First-principles data

SrZn2Br6 (space group C2/c) | r²SCAN+rVV10 | hole mass (along a) 1.5 m_e | hole mass (normal to the ab plane) 7.6 m_e | hole mass (along b) 16 m_e
YbPt2B (space group P6222) | HSE (remark: doubtful: it includes the strain energy of another functional's geometry) | formation energy -0.86 eV per atom
amorphous Sb0.38Te0.23Ge0.2Se0.19 | r²SCAN+rVV10 (remark: a learned potential made the glass; its conductivities tend to be high) | Cahill-Pohl minimum thermal conductivity at 300 K 0.29 W/(m K) | Cahill-Pohl minimum thermal conductivity at high temperature 0.30 W/(m K) | longitudinal speed of sound 2.50 km/s | transverse speed of sound 1.38 km/s
Rb2PbAs2 (space group Ibam) | GGA-PBEsol | volume 37.4 Å³ per atom